Computed values

Task: estimate the GW (G0W0@HSE06) result for alpha-silver gallium oxide.
Answer: calculated band gap 2.4 eV
When AgGaO2 (R-3m) is measured, the band gap is 2.38 eV (α, delafossite).

Task: estimate the PBEsol result for NaLi3B2F10 in C2/m (-0.5% biaxial strain in the (001) plane).
Answer: calculated band gap 7.4 eV

Q: What does r2SCAN give for Y2CuSi3 in Fmmm?
A: The calculated band gap is 0.0 eV.

Task: estimate the HSE06+D3 result for zinc-blende GaSb in F-43m.
Answer: calculated band gap 1.1 eV
Experimentally, it has a band gap of 0.72 eV (sphalerite).